Computed values

We ran linear response in r2SCAN on tetragonal SnHo4Te3 (space group #139) and found that its electron-phonon interaction constant λ is 0.35.
We ran r²SCAN on hexagonal Ni3Mn2La (space group #191) and found that its magnetization M is 1.4 μB per atom.
We ran r2SCAN with HSE06 band edges on N replacing O in high-temperature barium metasilicate (position 4a, x/a = 0.18, y/b = 0.28, z/c = 0.54) and found that its donor ionization energy (0/+) is 5.60 eV, its acceptor ionization energy (−/0) is 2.35 eV and its acceptor level (−/0) below E_c is 4.02 eV.
When tetragonal Ga2MoVHf2 (space group #115) is calculated with PBEsol, the compression modulus is 163 GPa.
When a film of cubic MgSe2(110) on cubic RbCaF3(110), fit 3 is calculated with r2SCAN+rVV10 with HSE06 band edges, the hole barrier from MgSe2 into RbCaF3 is 4.49 eV and the electron barrier from RbCaF3 into MgSe2 is -1.56 eV.
We ran r²SCAN on cubic Al20V2Gd(110) (space group #227) (outermost layer GdVAl5, subsurface 5 Al and, on the other side, outermost layer 5 Al, subsurface 2 Al) and found that its surface energy averaged over both terminations is 1.30 J/m2 and its isotropic part of the mean tensile surface stress is 1.4 N/m.
When CaYIn4O8 (space group R3m) is calculated with r²SCAN, the light transmittance τ_v of a 10 nm layer is 93 %, the hyperbolic spectral bandwidth Δ(ħω) is 0.10 eV and the absorptive part ε_2 of the interband dielectric function averaged from 800 to 2500 nm is 0.70.
We ran r2SCAN+rVV10 on tetragonal La4CaN4 (space group #87) (face: (0 0 1)) and found that its Wulff-averaged surface energy is 0.85 J/m2, its Wulff area fraction of the main facet family is 32 %, its Wulff shape flatness is 1.08, its elongation of the Wulff shape is 1, its equilibrium morphology sphericity is 0.93 and its formation energy of a 5-nanometer particle is -1.243 eV/atom.